| crystal | space group | functional | result |
|---|---|---|---|
| BaCdF2Cl2 | #166 | PET-MAD-S 1.6 (machine-learned potential) | volume of the unit cell (hexagonal axes, Z = 3) 406.6 Å³ |
| RuIr3 | Pm-3m | r2SCAN meta-GGA | volume of the unit cell 56.04 Å³; number of atoms in the cell 4; volume per atom 14.01 Å³ |
| strontium tantalum nitride (SrTa2N4) | #4 | HSE06 hybrid DFT | volume of the unit cell (Z = 4) 491.4 Å³ |
| Co5NiPt2 | P4/mmm | r2SCAN meta-GGA | volume of the unit cell (Z = 1) 96.40 Å³ |
| Sr-Pt-Ga compound SrPt3Ga2 | #191 | PET-MAD-S 1.6 (machine-learned potential) | volume of the unit cell (6 atoms) 110.5 Å³ |
| Mo2ReS5Te | #8 | r²SCAN+D3(BJ) | volume of the unit cell (18 atoms) 346.3 Å³ |
| Ti4CN2 | P1 | r2SCAN meta-GGA | volume of the unit cell (Z = 2) 153.9 Å³; volume per atom 10.99 Å³ |
| CaCu2Ag2 | I4/mmm | r2SCAN meta-GGA | volume of the unit cell (10 atoms) 186.7 Å³ |
| spinel Ge3N4 | - | r2SCAN meta-GGA | volume of the unit cell 556.2 Å³; number of atoms in the cell 56 |
| Hf3GeO8 | #215 | GGA-PBEsol | volume of the unit cell 125.5 Å³; number of atoms in the cell 12; volume per atom 10.46 Å³ |
| L12 NbCo3 | #221 | PET-OMat-S (machine-learned potential) | volume of the unit cell 48.41 Å³; number of atoms in the cell 4; volume per atom 12.10 Å³ |
| Nb-V-W compound NbV5W4 | #123 | PET-OMAD-S (machine-learned potential) | volume of the unit cell (10 atoms) 144.2 Å³; volume per atom 14.42 Å³ |
| Rb2CdCl3F | #71 | r²SCAN+rVV10 | volume of the unit cell 376.9 Å³; number of atoms in the cell 14 |
| zirconium tungsten aluminum carbide (Zr36WAl17C18) | #187 | r2SCAN meta-GGA | volume of the unit cell (72 atoms) 1245 Å³; volume per atom 17.29 Å³ |
| Al2AsSb | #31 | GGA-PBEsol | volume of the unit cell 207.5 Å³; number of atoms in the cell 8; volume per atom 25.94 Å³ |
| Mn-Au compound MnAu2 | #139 | MACE-MPA-0 (machine-learned potential) | volume of the unit cell (6 atoms) 103.5 Å³ |
| Sn2Si3 | Imma | r2SCAN meta-GGA | volume of the unit cell 510.2 Å³; number of formula units Z 4 |
| Ba6AgSb2I3 | #12 | r²SCAN+rVV10 | volume of the unit cell 1044 Å³; number of formula units Z 2 |
| La-Ru-In compound LaRuIn | #189 | GGA-PBEsol | volume of the unit cell (Z = 3) 199.5 Å³ |
| Rh-Co-Al compound Rh3Co3Al2 | #187 | vdW-DF2 | volume of the unit cell (Z = 1) 112.7 Å³ |
| lithium titanium oxide (Li2Ti4O9) | #165 | r2SCAN meta-GGA | volume of the unit cell 308.4 Å³; number of formula units Z 2; volume per atom 10.28 Å³ |
| tin niobium sulfide (SnNbS2) | #194 | r²SCAN+rVV10 | volume of the unit cell 166.6 Å³; number of atoms in the cell 8; volume per atom 20.82 Å³ |
| rubidium osmium fluoride (Rb2OsF8) | #44 | r2SCAN meta-GGA | volume of the unit cell 370.5 Å³; number of formula units Z 2; volume per atom 16.84 Å³ |
| Sr3Si5 | P-62m | DFT-LDA | volume of the unit cell 191.4 Å³; number of atoms in the cell 8 |